First-principles data

* Zr3Rh4As4 (#6): r2SCAN meta-GGA energy of formation -0.96 eV per atom
* TiSn2TaS8 (#10): r2SCAN+D3(BJ) energy of formation -0.94 eV per atom
* chalcopyrite magnesium silicon diphosphide (#122): MS-B86bl energy of formation -0.47 eV per atom
* LiPd2Be13B2 (Amm2): r2SCAN meta-GGA energy of formation -0.20 eV per atom
* Ba6MgAu3 (#11): r2SCAN meta-GGA energy of formation -0.45 eV per atom
* Mg2Ni2Ga3 (C2/m): SevenNet-l3i5 (machine-learned potential) energy of formation -0.36 eV per atom
* Cr2MnSnN (#123): r2SCAN meta-GGA energy of formation -0.28 eV per atom
* RbCsHgTe (F-43m): rMS-RPBEl energy of formation -0.78 eV per atom
* K3LiPa2S6 (C2/m): r2SCAN+rVV10 energy of formation -1.78 eV per atom
* Co7Ag (#225): HSE06 hybrid DFT energy of formation 0.00 eV per atom
* MnFe3Ga4 (P4/mmm): r2SCAN meta-GGA (remark: doubtful: it includes the strain energy of another functional's geometry) energy of formation 0.11 eV per atom
* Ta4GeSi7 (P4mm): rev-vdW-DF2 energy of formation -0.35 eV per atom